Calculated properties

When Cd3O2S in Cc is calculated with HSE06 with spin–orbit coupling, the undoped Seebeck coefficient (best conducting, 600 K) is -600 μV/K, the undoped Seebeck coefficient (best conducting, 900 K) is -442 μV/K, the undoped Seebeck coefficient (second, 600 K) is -884 μV/K, the undoped Seebeck coefficient (second, 900 K) is -584 μV/K, the undoped Seebeck coefficient (third, 600 K) is -901 μV/K and the undoped Seebeck coefficient (third, 900 K) is -601 μV/K.